Simulation summary

Calculations on the Mg_{Si}-Ge_{Si} associate in beta-silicon nitride with PBE0 yield a binding energy (positive if they attract) (Ge_Si(0) + Mg_Si(0) → Ge_Si–Mg_Si(0)) of 0.12 eV and a binding energy (positive if they attract) (Ge_Si(0) + Mg_Si(-1) → Ge_Si–Mg_Si(-1)) of 0.00 eV.
With r2SCAN, we obtain for SrCaMoO5 (P21/c, No. 14) a formation energy of -2.82 eV per atom.
Calculations on wurtsalt ZnZrN2 (P3m1) (temperature: 300, grain: 20) with r2SCAN yield a lattice thermal conductivity along c at 300 K by the Boltzmann equation in r2SCAN of 7.02 W/(m K).
Calculations on the (310) surface plane of Ni7Pd3 (C2/m, No. 12) with r2SCAN yield a work function of 4.58 eV.